DFT results

| Compound | Space group | Theory | Result |
|---|---|---|---|
| Sr3Pt | P6322 | r2SCAN+rVV10 | unit-cell volume 333.4 Å³; number of formula units Z 2 |
| trigonal Cs20P6TeCl14 | P-3 | r2SCAN meta-GGA | unit-cell volume (Z = 1) 1788 Å³ |
| ordered Hf0.5Zr0.5O2 | Cmmm | DFT (PBE) | unit-cell volume (12 atoms) 154.2 Å³ |
| monoclinic Sr2CaI6 | C2/m | r2SCAN+D3(BJ) | unit-cell volume (18 atoms) 796.0 Å³ |
| 3R-niobium disulphide | - | HSE06+D3(BJ) | unit-cell volume (hexagonal axes, 9 atoms) 162.7 Å³ |
| orthorhombic TaWMo2P4 | Amm2 | PET-OMat-S (machine-learned potential) | unit-cell volume 238.4 Å³; number of formula units Z 2 |
| monoclinic Ti2Ge2O5 | P2_1 | r2SCAN+U | unit-cell volume (72 atoms) 914.4 Å³; volume per atom 12.70 Å³ |
| orthorhombic RuOF2 | C222_1 | r2SCAN meta-GGA | unit-cell volume (16 atoms) 183.8 Å³ |